We ran DFT-r2SCAN on intermetallic Hf5MnRh4 (#123) and found that its permittivity at 633 nm (ε1) is -0.62 and its permittivity at 633 nm (ε2) is 15.
When intermetallic Pt5Cu (#65) is calculated with DFT-r2SCAN, the permittivity at 633 nm (ε1) is -22 and the permittivity at 633 nm (ε2) is 24.
We ran DFT-r2SCAN on PdCd (P4/mmm) and found that its permittivity at 633 nm (ε1) is -6.5 and its permittivity at 633 nm (ε2) is 10.
When hafnium iridium silicide (HfIr6Si4) (#187) is calculated with DFT-r2SCAN, the permittivity at 633 nm (ε1) is 12 and the permittivity at 633 nm (ε2) is 22.
We ran DFT-r2SCAN on Ca2RhGe2 (P4/mbm) and found that its permittivity at 633 nm (ε1) is 6.3 and its permittivity at 633 nm (ε2) is 20.
We ran DFT-r2SCAN on intermetallic Y2Cu7Ga3 (#10) and found that its permittivity at 633 nm (ε1) is -7.8 and its permittivity at 633 nm (ε2) is 8.6.
We ran DFT-r2SCAN on intermetallic Ca2Au3In (#69) and found that its permittivity at 633 nm (ε1) is -10 and its permittivity at 633 nm (ε2) is 10.
When fcc Rb is calculated with DFT-r2SCAN, the permittivity at 633 nm (ε1) is -2.4 and the permittivity at 633 nm (ε2) is 0.40.
When breithauptite (NiSb) (#194) is calculated with DFT-r2SCAN, the permittivity at 633 nm (ε1) is -6.2 and the permittivity at 633 nm (ε2) is 15.
We ran DFT-r2SCAN on intermetallic Ti3Ta (#25) and found that its permittivity at 633 nm (ε1) is 0.45 and its permittivity at 633 nm (ε2) is 27.
We ran DFT-r2SCAN on intermetallic Y2IrAu (#123) and found that its permittivity at 633 nm (ε1) is -3.3 and its permittivity at 633 nm (ε2) is 7.5.
We ran DFT-r2SCAN on strontium gold silicide (Sr2AuSi3) (#69) and found that its permittivity at 633 nm (ε1) is 13 and its permittivity at 633 nm (ε2) is 14.
When intermetallic Sc3RuCu2 (#123) is calculated with DFT-r2SCAN, the permittivity at 633 nm (ε1) is 0.27 and the permittivity at 633 nm (ε2) is 13.
When Sc6Ge2Se3S (C2/m) is calculated with DFT-r2SCAN, the permittivity at 633 nm (ε1) is 4.7 and the permittivity at 633 nm (ε2) is 12.
We ran r2SCAN+rVV10 on yttrium selenide (Y6Se5) (#12) and found that its permittivity at 633 nm (ε1) is -8.0 and its permittivity at 633 nm (ε2) is 7.7.
When calcium cobalt rhodium boride (CaCoRhB2) (#119) is calculated with DFT-r2SCAN, the permittivity at 633 nm (ε1) is 0.51 and the permittivity at 633 nm (ε2) is 13.
When Ag3In2Ga (Cmcm) is calculated with DFT-r2SCAN, the permittivity at 633 nm (ε1) is -25 and the permittivity at 633 nm (ε2) is 19.
When intermetallic Ca3Rh2Zn4 (#12) is calculated with DFT-r2SCAN, the permittivity at 633 nm (ε1) is -6.6 and the permittivity at 633 nm (ε2) is 17.
We ran DFT-r2SCAN on intermetallic Rh2ZnSn4 (#166) and found that its permittivity at 633 nm (ε1) is -2.4 and its permittivity at 633 nm (ε2) is 13.
We ran r2SCAN+rVV10 on intermetallic La2InBi (#63) and found that its permittivity at 633 nm (ε1) is 7.2 and its permittivity at 633 nm (ε2) is 15.
When LaNi3Ir2 (Cmmm) is calculated with DFT-r2SCAN, the permittivity at 633 nm (ε1) is -9.0 and the permittivity at 633 nm (ε2) is 30.
We ran DFT-r2SCAN on intermetallic RhAg3Zn4 (#123) and found that its permittivity at 633 nm (ε1) is -14 and its permittivity at 633 nm (ε2) is 9.8.
When Ti4AuGaN2 (P-6m2) is calculated with DFT-r2SCAN, the permittivity at 633 nm (ε1) is -0.24 and the permittivity at 633 nm (ε2) is 20.
When SrMgRuGa2 (P4/mmm) is calculated with DFT-r2SCAN, the permittivity at 633 nm (ε1) is 12 and the permittivity at 633 nm (ε2) is 11.
We ran r2SCAN+rVV10 on BiIrTe (P21/c) and found that its permittivity at 633 nm (ε1) is 19 and its permittivity at 633 nm (ε2) is 22.
We ran DFT-r2SCAN on Mg3RuRh2In3 (P-62m) and found that its permittivity at 633 nm (ε1) is -4.0 and its permittivity at 633 nm (ε2) is 17.
When intermetallic CaAu2ZnGa (#119) is calculated with DFT-r2SCAN, the permittivity at 633 nm (ε1) is -19 and the permittivity at 633 nm (ε2) is 16.
When Cs3MnH6 (Fm-3m) is calculated with DFT-r2SCAN, the permittivity at 633 nm (ε1) is 2.7 and the permittivity at 633 nm (ε2) is 0.37.
When intermetallic SmPdIn (#189) is calculated with DFT-r2SCAN, the permittivity at 633 nm (ε1) is 1.7 and the permittivity at 633 nm (ε2) is 17.
We ran DFT-r2SCAN on intermetallic BaPd6In12 (#166) and found that its permittivity at 633 nm (ε1) is -13 and its permittivity at 633 nm (ε2) is 22.
When intermetallic Sr3CaMg4 (#123) is calculated with DFT-r2SCAN, the permittivity at 633 nm (ε1) is -4.8 and the permittivity at 633 nm (ε2) is 12.
When intermetallic SrCu11 (#141) is calculated with DFT-r2SCAN, the permittivity at 633 nm (ε1) is -9.7 and the permittivity at 633 nm (ε2) is 9.7.